GGA-PBEsol run on CaLi2InS4 (I-42m, No. 121) finished: lowest optical-branch frequency at the BZ center (negative for an imaginary mode) = 66.65 cm^-1
r²SCAN run on LaMgPt (P-62m, No. 189) finished: lanthanum electric field gradient (Vzz) = -3.27 ×10²¹ V/m², asymmetry parameter of the electric field gradient at La = 0.61, La quadrupolar coupling magnitude = 16.3 MHz, highest ν_NQR(La) = 3.36 MHz, magnesium electric field gradient (Vzz) = 0.86 ×10²¹ V/m², asymmetry parameter of the electric field gradient at Mg = 0.25
r2SCAN+rVV10 run on Fr2PdBr6 (Fm-3m, No. 225) finished: francium electric field gradient (Vzz) = 0.00 ×10²¹ V/m², palladium electric field gradient (Vzz) = 0.00 ×10²¹ V/m², bromine electric field gradient (Vzz) = 56.7 ×10²¹ V/m², asymmetry parameter of the electric field gradient at Br = 0.00, Br quadrupolar coupling magnitude = 423 MHz, highest ν_NQR(Br) = 212 MHz
r2SCAN+rVV10 with HSE06 band edges run on antimony sulfide (P-1, No. 2), Al substituting for Sb (AlSb), site 2i at 0.42 0.7 0.66 (remark: further charges may be stable) finished: zero-phonon energy for hole capture at a centre of charge -1 = 1.49 eV, lattice reorganization energy λ (h⁺ capture, initial q = -1) = 0.75 eV, mean phonon energy ħω for hole capture at q = -1 = 13 meV, lower-bound Huang-Rhys factor for capture of a hole by the defect with charge -1 = 57.8, classical nonradiative hole-trapping barrier (defect charge -1 before capture) = 0.18 eV, emission peak energy for radiative hole capture in charge state -1 = 0.74 eV
r²SCAN run on ordered FeGa1.5Al2.5 (Pmmn, No. 59) finished: magnetization M = 0.00 Bohr magnetons per atom
r²SCAN run on CoNi (Pnma, No. 62) finished: mean atoms-in-molecules (AIM) charge on Co = 0.14 e, mean atoms-in-molecules (AIM) charge on Ni = -0.14 e
r²SCAN run on Fe3Rh (P4/mmm, No. 123) finished: ρλ along the worst axis = 15.5 ×10⁻¹⁶ Ω m², current spin polarization = 58 %
r²SCAN run on Rb3NiO2 (P4_12_12, No. 92) finished: m* of holes parallel to the (001) plane = 25 m_0, hole effective mass along the c axis = 23 m_0
HSE06 + SOC run on In2WO6 (P4_2/mnm, No. 136), holes finished: maximum S²σ/τ at 300 K = 5.1 ×10¹⁰ W/(m K² s), maximum S²σ/τ at 600 K = 14 ×10¹⁰ W/(m K² s), maximum S²σ/τ at 900 K = 23 ×10¹⁰ W/(m K² s)
r2SCAN+rVV10 run on C8H20Cl3NPd (Immm, No. 71) finished: E_hull = 73 meV/atom, cohesion energy = 3.96 eV atom⁻¹, ρ = 1.69 g cm⁻³
r²SCAN run on Sc3Ru3AlGe2 (P-62m, No. 189) finished: E_f = -0.82 eV atom⁻¹
r²SCAN run on Eu2InSbO7 (Imma, No. 74) finished: magnitude of the Eu spin magnetic moment with spin-orbit coupling = 5.95 μ_B, net spin moment μS from a spin-orbit calculation = 11.95 μB per formula unit